We ran r2SCAN meta-GGA on NaCl-type rhodium monohydride and found that its N_4d(EF) of Rh in states/(eV·Rh atom) is 0.93 and its N_1s(EF) of H in states/(eV·H atom) is 0.035.
We ran r2SCAN meta-GGA on Hf1 Mn9 Mo2 (Cm) and found that its N_5d(EF) of Hf in states/(eV·Hf atom) is 0.56, its N_4d(EF) of Mo in states/(eV·Mo atom) is 0.96 and its N_3d(EF) of Mn in states/(eV·Mn atom) is 0.56.
When As2 Co1 Ir1 Mg2 (Ibam) is calculated with r2SCAN meta-GGA, the N_3d(EF) of Co in states/(eV·Co atom) is 0.56, the N_5d(EF) of Ir in states/(eV·Ir atom) is 0.38, the N_4s(EF) of As in states/(eV·As atom) is 0.019 and the N_4p(EF) of As in states/(eV·As atom) is 0.30.
We ran r2SCAN meta-GGA on Bi3 Ge3 La10 (P-62m) and found that its N_5d(EF) of La in states/(eV·La atom) is 0.79, its N_4f(EF) of La in states/(eV·La atom) is 0.068, its N_4s(EF) of Ge in states/(eV·Ge atom) is 0.008, its N_4p(EF) of Ge in states/(eV·Ge atom) is 0.16, its N_6s(EF) of Bi in states/(eV·Bi atom) is 0.009 and its N_6p(EF) of Bi in states/(eV·Bi atom) is 0.11.